Compound & Symmetry & Functional & Result \\
\hline
hP12-WB2 & P6_3/mmc & r²SCAN & V_zz(W) -10.8 ×10²¹ V/m²; W quadrupolar asymmetry parameter η_Q 0.00 \\
CaCu2AgAs2 & P-3m1 & r²SCAN & V_zz(Ca) 0.30 ×10²¹ V/m²; Ca quadrupolar asymmetry parameter η_Q 0.00; magnitude of the Ca quadrupole coupling constant 0.300 MHz; position of the highest-frequency peak in the calcium NQR spectrum 0.064 MHz; V_zz(Cu) 2.37 ×10²¹ V/m²; Cu quadrupolar asymmetry parameter η_Q 0.00 \\
SrMgSb2 & Pnma & r2SCAN+rVV10 & V_zz(Sr) -0.72 ×10²¹ V/m²; Sr quadrupolar asymmetry parameter η_Q 0.79; magnitude of the Sr quadrupole coupling constant 5.30 MHz; position of the highest-frequency peak in the strontium NQR spectrum 0.836 MHz; V_zz(Mg) -0.06 ×10²¹ V/m² \\
Zr4MnCu3 & P4/mmm & r²SCAN & V_zz(Mn) -0.44 ×10²¹ V/m²; Mn quadrupolar asymmetry parameter η_Q 0.00; magnitude of the Mn quadrupole coupling constant 3.48 MHz; position of the highest-frequency peak in the manganese NQR spectrum 1.04 MHz \\
Zr2TiIn3 & Cmmm & r²SCAN & V_zz(Zr) 4.33 ×10²¹ V/m²; Zr quadrupolar asymmetry parameter η_Q 0.15; magnitude of the Zr quadrupole coupling constant 18.4 MHz; position of the highest-frequency peak in the zirconium NQR spectrum 5.51 MHz; V_zz(Ti) 2.00 ×10²¹ V/m²; Ti quadrupolar asymmetry parameter η_Q 0.35 \\
Zn2PAt & I-42d & r2SCAN+rVV10 & V_zz(At) -19.7 ×10²¹ V/m²; At quadrupolar asymmetry parameter η_Q 0.00 \\
Eu3RuO7 & Cmcm & r²SCAN & V_zz(Ru) 6.38 ×10²¹ V/m²; Ru quadrupolar asymmetry parameter η_Q 0.01; magnitude of the Ru quadrupole coupling constant 70.9 MHz; position of the highest-frequency peak in the ruthenium NQR spectrum 21.3 MHz \\
Bi3MnO6 & Cmc2_1 & r2SCAN+U & V_zz(Mn) 2.24 ×10²¹ V/m²; Mn quadrupolar asymmetry parameter η_Q 0.02; magnitude of the Mn quadrupole coupling constant 17.9 MHz; position of the highest-frequency peak in the manganese NQR spectrum 5.36 MHz \\
Tl3DySb2S6 & C2/m & r2SCAN+rVV10 & V_zz(Sb) -0.80 ×10²¹ V/m²; Sb quadrupolar asymmetry parameter η_Q 0.10; magnitude of the Sb quadrupole coupling constant 10.6 MHz; position of the highest-frequency peak in the antimony NQR spectrum 3.16 MHz \\
CsTlSnS3 & P-1 & r2SCAN+rVV10 & V_zz(Cs) 4.81 ×10²¹ V/m²; Cs quadrupolar asymmetry parameter η_Q 0.27; magnitude of the Cs quadrupole coupling constant 0.399 MHz; position of the highest-frequency peak in the cesium NQR spectrum 0.085 MHz; V_zz(Tl) -8.80 ×10²¹ V/m²; Tl quadrupolar asymmetry parameter η_Q 0.23 \\
LaFeNiP2 & I-4m2 & r²SCAN & V_zz(La) -1.47 ×10²¹ V/m²; La quadrupolar asymmetry parameter η_Q 0.12; magnitude of the La quadrupole coupling constant 7.30 MHz; position of the highest-frequency peak in the lanthanum NQR spectrum 1.56 MHz; V_zz(Fe) 2.88 ×10²¹ V/m²; Fe quadrupolar asymmetry parameter η_Q 0.01 \\
La3Au2Zn & P4/mmm & r²SCAN & V_zz(Zn) 1.84 ×10²¹ V/m²; Zn quadrupolar asymmetry parameter η_Q 0.00; magnitude of the Zn quadrupole coupling constant 5.41 MHz; position of the highest-frequency peak in the zinc NQR spectrum 1.62 MHz \\
Sc5Se5S2 & C2/m & r²SCAN & V_zz(S) -1.45 ×10²¹ V/m²; S quadrupolar asymmetry parameter η_Q 0.85; magnitude of the S quadrupole coupling constant 2.43 MHz; position of the highest-frequency peak in the sulfur NQR spectrum 1.35 MHz \\
Ca2AgIn8 & P4/mmm & r²SCAN & V_zz(Ag) 0.10 ×10²¹ V/m²; Ag quadrupolar asymmetry parameter η_Q 0.00 \\
ZrNb5 & Cmmm & r²SCAN & V_zz(Zr) -1.75 ×10²¹ V/m²; Zr quadrupolar asymmetry parameter η_Q 0.77; magnitude of the Zr quadrupole coupling constant 7.44 MHz; position of the highest-frequency peak in the zirconium NQR spectrum 2.04 MHz \\
PdSnSb & P2_1/c & r²SCAN & V_zz(Sb) 10.4 ×10²¹ V/m²; Sb quadrupolar asymmetry parameter η_Q 0.28; magnitude of the Sb quadrupole coupling constant 137 MHz; position of the highest-frequency peak in the antimony NQR spectrum 40.3 MHz \\
ZrTiAl & Cmcm & r²SCAN & V_zz(Zr) -5.48 ×10²¹ V/m²; Zr quadrupolar asymmetry parameter η_Q 0.31; magnitude of the Zr quadrupole coupling constant 23.3 MHz; position of the highest-frequency peak in the zirconium NQR spectrum 6.87 MHz; V_zz(Ti) 1.75 ×10²¹ V/m²; Ti quadrupolar asymmetry parameter η_Q 0.36 \\
Ge2Se3 & R-3m & r2SCAN+rVV10 & V_zz(Ge) -0.11 ×10²¹ V/m²; Ge quadrupolar asymmetry parameter η_Q 0.00; magnitude of the Ge quadrupole coupling constant 0.513 MHz; position of the highest-frequency peak in the germanium NQR spectrum 0.086 MHz \\
C13H15ClMoO3 & P-1 & r2SCAN+rVV10 & V_zz(Mo) -10.6 ×10²¹ V/m²; Mo quadrupolar asymmetry parameter η_Q 0.80; magnitude of the Mo quadrupole coupling constant 5.63 MHz; position of the highest-frequency peak in the molybdenum NQR spectrum 1.54 MHz; V_zz(Cl) 18.3 ×10²¹ V/m²; Cl quadrupolar asymmetry parameter η_Q 0.08 \\
Cs2Li2CeS4 & C2/m & r2SCAN+rVV10 & V_zz(Cs) -7.58 ×10²¹ V/m²; Cs quadrupolar asymmetry parameter η_Q 0.02; magnitude of the Cs quadrupole coupling constant 0.629 MHz; position of the highest-frequency peak in the cesium NQR spectrum 0.135 MHz; V_zz(Li) -0.06 ×10²¹ V/m²; Li quadrupolar asymmetry parameter η_Q 0.97 \\
FePt5 & P-62m & r²SCAN & V_zz(Fe) 1.33 ×10²¹ V/m²; Fe quadrupolar asymmetry parameter η_Q 0.00 \\
C9H11ClN6O2 & P2_1 & r2SCAN+rVV10 & V_zz(Cl) 34.0 ×10²¹ V/m²; Cl quadrupolar asymmetry parameter η_Q 0.02; magnitude of the Cl quadrupole coupling constant 67.1 MHz; position of the highest-frequency peak in the chlorine NQR spectrum 33.6 MHz \\
BaRuIn3 & Pm-3m & r²SCAN & V_zz(Ba) 0.00 ×10²¹ V/m²; V_zz(Ru) 0.00 ×10²¹ V/m²; V_zz(In) -31.7 ×10²¹ V/m²; In quadrupolar asymmetry parameter η_Q 0.00; magnitude of the In quadrupole coupling constant 591 MHz; position of the highest-frequency peak in the indium NQR spectrum 98.5 MHz \\
YMgFe & C2/m & r²SCAN & V_zz(Fe) 1.76 ×10²¹ V/m²; Fe quadrupolar asymmetry parameter η_Q 0.07 \\